Simulation summary

We ran r²SCAN on BiInO3 (Pna21) (remark: with spin-orbit coupling) and found that its ΔE vs. competing phases is 33 meV per atom.
When CaAs2P (P-1) is calculated with r2SCAN+rVV10, the ΔE vs. competing phases is 24 meV per atom, the cohesion energy is 3.67 eV/atom and the total DOS at the Fermi energy is 0.01 per eV per atom.
When triclinic O7Ta2Ti (P-1) is calculated with HSE, the ΔE vs. competing phases is -7 meV per atom.
When cubic NPt2Zr4 (Fd-3m) is calculated with r²SCAN, the ΔE vs. competing phases is 1 meV per atom and the total DOS at the Fermi energy is 0.20 per eV per atom.